rhombohedral S<sub>3</sub>SeZr<sub>2</sub> (R-3m) by r2SCAN+rVV10 -> total spin moment 0.00 μB/formula unit
monoclinic Pt<sub>8</sub>VW<sub>2</sub> (C2/m) by r²SCAN -> total spin moment 0.00 μB/formula unit
orthorhombic PdV<sub>3</sub> (Cmmm) by r²SCAN -> total spin moment 0.00 μB/formula unit
hexagonal S<sub>2</sub>Se<sub>2</sub>VZr (P-6m2) by rVV10 (remark: another spin order may be lower) -> total spin moment 1.05 μB/formula unit
Th5CdAlAs3 (Amm2) by r²SCAN -> total spin moment 0.00 μB/formula unit
hexagonal In<sub>2</sub>Ni<sub>3</sub>Se (P-6m2) by r2SCAN+rVV10 (remark: the magnetic order is undecided) -> total spin moment 0.19 μB/formula unit
ErPtGa (Pnma) by r²SCAN (remark: 4f moments left out) -> total spin moment 0.00 μB/formula unit
LaRhIn (P-62m) by GGA-PBEsol -> total spin moment 0.00 μB/formula unit
tetragonal MnPt<sub>4</sub> (I4/m) by r²SCAN (remark: not the ground state) -> total spin moment 5.47 μB/formula unit
monoclinic Cl<sub>6</sub>RhTi (C2) by LDA (remark: other calculations of this phase find no net moment) -> total spin moment 1.00 μB/formula unit
NdNi2Si2 (I4/mmm, #139) by GGA-PBEsol (remark: other calculations of this phase find no net moment) -> total spin moment 3.41 μB/formula unit
RuWO5 (P4/nmm) by GGA-PBEsol -> total spin moment 0.18 μB/formula unit